{"compound": "LiPtAl₂", "space_group": "Fm-3m, cubic", "method": "r²SCAN", "⟨ε2^inter⟩ (λ = 800–2500 nm)": 11.7, "average C_abs/V of a small sphere in water (λ = 700–1350 nm) [μm² per μm³]": 2.3, "average C_abs/V of a small sphere in water (λ = 400–700 nm) [μm² per μm³]": 28.7}